Calculated properties

calcium carbonate (CaCO3) [P321]; r2SCAN + spin-orbit coupling; valence spin splitting: 0.00 meV; conduction spin splitting: 0.00 meV
amorphous Zr66Hf34 oxide; r2SCAN+rVV10 (remark: a learned potential made the glass); electronic dielectric constant: 4.68; static dielectric constant: 23.6
C26H20N2O2S4 [P-1]; r2SCAN+rVV10; electron mass (at 7° from c): 4.8 m_e; electron mass (at 9° from the normal to the ac plane): 16 m_e
Ag3 Al3 Cu1 [I4mm], Pb_Ag (next to 4 Ag, 5 Al and 4 Cu), 1 in 15; r²SCAN; lattice constant a: 2.880 Å; lattice constant c: 27.03 Å; mean distance from the doped site to its 13 nearest neighbours: 2.982 Å; change in volume per atom: 3.474 %
Al1 Be3 Cu3 Si1 Te8 (101) [P-4]; r2SCAN+rVV10; surface energy: 0.64 J/m2
Au1 La2 O4 [Cmce]; r²SCAN; interband ε2 (0.5 eV): 0.04; interband ε2 (0.75 eV): 0.05; interband ε2 (1 eV): 0.04; interband ε2 (1.25 eV): 0.04; interband ε2 (1.5 eV): 0.05; interband ε2 (2 eV): 2.0
NiGaF6 [R-3]; r2SCAN+U; mean phonon frequency (Ni): 292 cm-1; mean phonon frequency (Ga): 247 cm-1; mean phonon frequency (F): 322 cm-1
TlDySe2 [R-3m], Mn on Dy's site; r2SCAN+rVV10 with HSE06 band edges (remark: further charges may be stable); unpaired electrons outside 4f shells (charge -1): 5
Ba2CuZnGe2 [P-6m2], on the lattice of Ba2CuZnSn2; LDA+SOC; density of states within about 0.2 eV of the Fermi level: 0.696 states/eV per atom
Rb6TeSe5 [P31m]; r²SCAN; onset of strong absorption (10 per μm): 3.384 eV; reflectance at 589 nm: 11.92 %; refractive index at 589 nm: 2.054; extinction coefficient at 589 nm: 0.020; refractive index at 193 nm: 1.687; extinction coefficient at 193 nm: 1.632
hexagonal Mn3Sn [P63/mmc]; r²SCAN; field gradient Vzz (Mn): 2.62 ×10²¹ V/m²; field gradient's asymmetry (Mn): 0.05; quadrupole coupling size (Mn): 20.9 MHz; highest NQR line (Mn): 6.26 MHz; field gradient Vzz (Sn): 3.07 ×10²¹ V/m²; field gradient's asymmetry (Sn): 0.72
Ba4 Sb4 Ti1 [P42/nmc], Ti_i; r2SCAN+rVV10 with HSE06 band edges; transition level above valence band (+3/+2): 0.02 eV; transition level below conduction band (+3/+2): 1.07 eV; transition level above valence band (+2/+1): 0.76 eV; transition level below conduction band (+2/+1): 0.33 eV; transition level above valence band (+1/0): 0.99 eV; transition level below conduction band (+1/0): 0.09 eV